{"compound": "cubic Ca2K2O12S3", "method": "r2SCAN meta-GGA", "VB1–VB2 splitting [eV]": 0.00}